Calculated properties

La₃Lu₄YO₁₂ (No. 6) by DFT (r2SCAN) => unit cell volume 286.8 Å³, number of formula units Z 1
Hf₂Sn (No. 62) by DFT (r2SCAN) => unit cell volume (12 atoms) 258.0 Å³, volume per atom 21.50 Å³
TiAl₂NbCo₈ (No. 160) by DFT (r2SCAN) (remark: doubtful) => unit cell volume (hexagonal axes) 444.0 Å³, number of formula units Z 3, volume per atom 12.33 Å³
Li₃ScBr₆ (lithium scandium bromide) (No. 5) by r2SCAN+rVV10 => unit cell volume 484.6 Å³, number of atoms in the cell 20, volume per atom 24.23 Å³